DFT results

TlGeBr2Cl (No. 8) | r²SCAN+rVV10 | mean atoms-in-molecules (AIM) basin volume for Tl: 36.7 Å^3 | mean atoms-in-molecules (AIM) basin volume for Ge: 17.0 Å^3 | mean atoms-in-molecules (AIM) basin volume for Br: 37.4 Å^3 | mean atoms-in-molecules (AIM) basin volume for Cl: 31.6 Å^3
ZnIn2Te3Se (P1), Fe on Zn's site | r²SCAN+rVV10 with HSE06 band edges (remark: further charges may be stable) | PL band width W(300 K) for electron capture by the +1 state: 0.20 eV
MgWO4 (No. 12) | r2SCAN | magnetization M: 0.00 Bohr magnetons per atom
ordered Ag2Si0.5Ge0.5STe2 (No. 8), superlattice, 1/1 stacking | PET-OMat-S (machine-learned potential) | E_form: -0.13 eV atom⁻¹
SmRh2Sn4 (No. 62) | r2SCAN | Drude plasma frequency: 2.88 eV | vF,rms: 4.78 ×10⁵ m/s | product of resistivity and mean free path: 31.2 ×10⁻¹⁶ Ω m² | lowest Drude plasma frequency: 1.33 eV | maximum plasma energy ħω_p: 4.20 eV | electrical resistivity times electron mean free path (ρ·λ) for transport along the best axis: 15.9 ×10⁻¹⁶ Ω m²
Ca2AuIn8 (No. 123) | r2SCAN | absorption cross section per unit volume of a small sphere in water from 400 to 700 nm: 12 μm²/μm³ | absorption cross section per unit volume of a small sphere in water from 700 to 1350 nm: 2.4 μm²/μm³
Ca6Ir7Al16 (No. 225) | r2SCAN | reflection dip wavelength λ_dip: 460 nm | reflectivity at the dip: 28 %
Cu2Al, (10-10) film, about 11 Å thick ({211} on the underlying cubic axes), with Ag for the outermost Al | r2SCAN | calculated energy band gap: 0.00 eV
GeIr2Se5 (P2/m) | r²SCAN + spin-orbit coupling (remark: The undoped crystal's own electrons and holes change the coefficient by 10 μV/K or more up to 10¹⁸ per cm³ at 600 K and up to 10¹⁹ at 900 K, and the second set's often at heavier doping and lower temperature too. Those values, of which some even have their sign reversed, hang on the gap, and on giving electrons and holes the same relaxation time. r2SCAN usually makes a gap too narrow. HSE06 gives these bands a gap of 1.30 eV) | σ/τ (undoped, 600 K): 0.0041 ×10¹⁸ per Ω m s | σ/τ (undoped, 900 K): 0.086 ×10¹⁸ per Ω m s
CsRbLi4I6 (C2/m) | r2SCAN | mean distance between the I site and its first-shell neighbors: 2.946 Å
SrPtZnGe2 (No. 119) | r2SCAN | Fermi-level density of states: 0.33 per eV per atom
V3Pd12Al (P4/mmm) | r2SCAN | magnetization M: 0.00 Bohr magnetons per atom
Sn3Ge20 (Pm-3n) | r²SCAN+rVV10 | incompressibility: 60 GPa
BaSr2AsN (P4/mmm), electrons | HSE06 + spin-orbit coupling | largest ratio of power factor to scattering time at room temperature: 3.9 ×10¹⁰ W/(m K² s) | largest ratio of power factor to scattering time at 600 K: 12 ×10¹⁰ W/(m K² s) | largest ratio of power factor to scattering time at 900 K: 22 ×10¹⁰ W/(m K² s)
h-YInO3 | HSE06 | calculated minimum direct band gap: 3.91 eV | D_calc: 6.00 g/cm^3 | decomposition energy (negative if stable): 1 meV atom⁻¹
Ag2BeSnSe4 (I-42m), Al on Be's site, in the growth that favours it most | r²SCAN+rVV10 with HSE06 band edges (remark: further charges may be stable) | defect formation energy E^f for a mid-gap Fermi level: 0.15 eV
NiIr2O6 (No. 150) | HSE06 | calculated energy band gap: 0.00 eV
V7Rh (Im-3m) | HSE06 | min. optical phonon freq. at Γ (imag. as negative): 145.3 1/cm
Mo3Ni (No. 65) | r2SCAN | Fermi-level density of states: 0.84 per eV per atom
CsKPtTe2 (Imm2) | HISS | incompressibility: 24 GPa
K2Co3AcF12 (No. 148) | r²SCAN+U | Vzz at the K nucleus: -0.11 ×10²¹ V/m² | EFG asymmetry parameter η at the K site: 0.00 | magnitude of the K quadrupole coupling constant: 0.162 MHz | highest NQR transition frequency for K: 0.081 MHz | Vzz at the Co nucleus: 9.62 ×10²¹ V/m² | EFG asymmetry parameter η at the Co site: 0.72
chalcopyrite MgSnP2, native P interstitial | r²SCAN with HSE06 band edges (remark: further charges may be stable) | ZPL energy for hole capture by the -1 charge state: 1.34 eV | Franck–Condon shift for hole capture at charge -1: 0.26 eV | ⟨ħω⟩ (h⁺ capture, initial q = -1): 39 meV | Huang–Rhys factor (lower bound) for hole capture in the -1 charge state: 6.6 | crossing-point barrier for nonradiative multiphonon hole capture by the center in charge state -1: 1.14 eV | emission peak energy for radiative hole capture in charge state -1: 1.09 eV
V20Si3C8Cl (No. 89), spin-restricted | r2SCAN | E_form: -0.51 eV atom⁻¹
ordered AlAs0.5P0.5 (No. 115) | r2SCAN | NN Al–P separation: 2.39 Å | NN Al–As separation: 2.44 Å
B6P (No. 166) | PET-OMAD-S (machine-learned potential) | V/N: 8.7 Å^3/atom
CsGaSe2 (No. 15) | PET-OMAD-S (machine-learned potential) | min. optical phonon freq. at Γ (imag. as negative): 31.33 1/cm
LuNi4In (No. 216) | LDA | V/N: 13.1 Å^3/atom
TlAg2PtBr8 (No. 2) | r²SCAN+rVV10 | occupied Pt 5d band centre relative to EF: -4.26 eV | per-atom electron population of the occupied Br(4p) states: 5.3 | occupied Br 4p band centre relative to EF: -2.77 eV
Gd7TaV7O29(BO3) (No. 8), (010) facet | r2SCAN | surface energy σ: 0.59 J m⁻²
SbSeBr (No. 150) | r²SCAN+D4 | energy barrier for interlayer sliding: 0.26 meV Å⁻² | interlayer sliding barrier (at the harder gap if there are two): 0.38 meV Å⁻²
La2Hf2O7(110) covered by Ba2ZrS4(110) | r²SCAN+rVV10 | ideal work of separation: 0.67 J m⁻² | closest atomic contact across the interface: 1.99 Å | interface dipole: 1.43 eV
(LuxSc1−x)2Si2O7 (x = 0.65) (No. 12), disordered solid solution | HSE06 | calculated energy band gap: 6.61 eV